Computed values

Task: estimate the DFT (r2SCAN) result for Sc5HfAu6 [Immm].
Answer: mean Bader basin volume (Sc) 11.1 Å³, mean Bader basin volume (Hf) 13.5 Å³ and mean Bader basin volume (Au) 27.4 Å³

When SiC (hexagonal, P63mc) is measured, the mean surface energy is 3 J/m².
Q: What does DFT (r2SCAN) give for the (10-16) surface of 4H-SiC [P63mc] (remark: may be polar)?
A: The surface energy is 3.5 J/m².

Q: What does DFT-LDA give for Ba₂AgP [R3m]?
A: The elastic constant C13 is 22.05 GPa, the elastic constant C33 is 47.93 GPa, the elastic constant C44 is 20.71 GPa, the Poisson's ratio (Hill average) is 0.307, the longitudinal speed of sound in a polycrystal is 3.169 km/s and the transverse speed of sound in a polycrystal is 1.673 km/s.

Task: estimate the r²SCAN+rVV10 result for Sr₂GaAlSe₅ [Cmc2₁] (300 K).
Answer: frequency below which heat is carried in 100 nm grains (50%) 53 cm-1 and frequency below which heat is carried in 100 nm grains (90%) 142 cm-1

Task: estimate the DFT (PBEsol) result for ZrTiAl₆ [P-6m2].
Answer: volume 16 Å³ per atom

Task: estimate the AM05 result for Li₂BaGeSe₂S₂ [Fmm2].
Answer: volume 24 Å³ per atom

Task: estimate the DFT (r2SCAN) result for Ba₂LaRh₄Sb₃ [P-4m2].
Answer: resistivity times mean free path along worst axis 66.9 ×10⁻¹⁶ Ω m² and spin polarisation of current 34 %

Task: estimate the DFT (r2SCAN) result for Y₃Ni₇Si₄ [C2/m].
Answer: absorption of a small sphere in water (400 to 700 nm) 18 μm²/μm³ and absorption of a small sphere in water (700 to 1350 nm) 5.6 μm²/μm³

Q: What does DFT (r2SCAN) give for Mg₆PdSn [P4/mmm]?
A: The shear modulus is 26.3 GPa, the Young's modulus is 68.2 GPa, the Poisson ratio is 0.30, the density is 3.83 g/cm³, the hydrostatic bulk modulus is 55.7 GPa and the universal anisotropy index is 0.75.

Task: estimate the r²SCAN+rVV10 result for Sr3LaTe4 [Cmmm] (remark: metallic, and in good metals electrons carry most of the heat).
Answer: bulk over shear modulus 1.69, longitudinal sound speed 3.77 km/s, transverse sound speed 2.17 km/s, mean sound speed 2.41 km/s, Debye temperature 218 K and minimum lattice thermal conductivity 0.42 W/(m K)

Q: What does r²SCAN+U give for MnTeO₄ [Cmmm]?
A: The electrons per atom (filled shells, Mn 3d) is 5.1, the band centre from the Fermi level (filled shells, Mn 3d) is -3.14 eV, the electrons per atom (filled shells, Te 5s) is 0.8, the band centre from the Fermi level (filled shells, Te 5s) is -11.89 eV, the electrons per atom (filled shells, Te 5p) is 1.3 and the band centre from the Fermi level (filled shells, Te 5p) is -7.71 eV.

Q: What does SevenNet-l3i5 (machine-learned potential) give for SrTi₂Ir₃ [P4/mmm]?
A: The formation energy is -0.7 eV per atom.